When BaLa<sub>2</sub>Fe (#160) is calculated with HSE06 hybrid DFT, the DOS within ~0.4 eV of E<sub>F</sub> is 0.867 states/eV per atom.
When TaVSi<sub>2</sub>SbP (#99) is calculated with WC, the DOS within ~0.4 eV of E<sub>F</sub> is 0.315 states/eV per atom.
We ran WC on iron on the nickel site (16-fold site) in TaNi<sub>5</sub> (#216) (1/20 substitution) and found that its DOS within ~0.4 eV of E<sub>F</sub> is 0.933 states/eV per atom, its spin polarization P close to the Fermi level is -19.61 %, its net spin magnetic moment per cell is 3.563 μB and its largest local magnetic moment (spin contribution) is 2.589 μB.
We ran HSE06 hybrid DFT on Zr2PdAl (P4/mmm) and found that its DOS within ~0.4 eV of E<sub>F</sub> is 0.601 states/eV per atom.
We ran r2SCAN meta-GGA on Ca<sub>2</sub>Al<sub>3</sub>Si<sub>4</sub> (#4) and found that its DOS within ~0.4 eV of E<sub>F</sub> is 0.330 states/eV per atom.
We ran r2SCAN meta-GGA on a neutral nickel vacancy (site 3 of 5) in PtNi<sub>5</sub>GeSi<sub>5</sub> (#6) (simulation box of 24 atoms) and found that its DOS within ~0.4 eV of E<sub>F</sub> is 0.288 states/eV per atom.
When NbMoW6 (Pmmn) (2 + 2 superlattice) is calculated with HSE06 hybrid DFT, the DOS within ~0.4 eV of E<sub>F</sub> is 0.316 states/eV per atom.
When MnFeB (#127) (1:1 superlattice) is calculated with r2SCAN meta-GGA, the DOS within ~0.4 eV of E<sub>F</sub> is 0.751 states/eV per atom, the spin polarization P close to the Fermi level is 14.31 % and the largest local magnetic moment (spin contribution) is 2.219 μB.